demicheleite-(Br) (bismuth sulfide bromide) by r2SCAN+rVV10 with independent particles and r2SCAN+rVV10's gap → high-frequency dielectric constant ε_∞ in the independent-particle approximation 8.49, polarization anisotropy of the absorption onset 0.29 eV
UBe16C9 in P63/mmc by DFT-r2SCAN → calculated bandgap energy 0.0 eV
AlCu₃ in P3̄m1, No. 164 by EAM (force field) → average volume per atom 13 A^3/atom
AgPb₄Pd in I422, No. 97 by anisotropic Eliashberg theory in PBEsol → superconducting transition temperature from anisotropic Eliashberg theory 1.5 K
Cu₂LuS₄Sc in P2/m, No. 10 by HSEsol → net magnetization 0.0 μ_B/atom
CaMn2Sb2 in P-3m1 by r2SCAN+rVV10 → enthalpy of formation -0.6 eV per atom
BaZnF₄ (barium zinc fluoride) in Cmc2₁, No. 36 by DFT-r2SCAN → ρ_calc 5.21 g/cc, energy relative to competing phases 2 meV/atom, cohesive energy (E_coh) 4.58 eV per atom
ordered Sr₀.₅Ca₀.₅ in P4/mmm, No. 123 by DFT-PBEsol (remark: doubtful: the average over energy may be far from the value at the Fermi level itself, and can even change the other way) → electronic density of states near the Fermi level (within about 0.4 eV) 1.239 states/eV per atom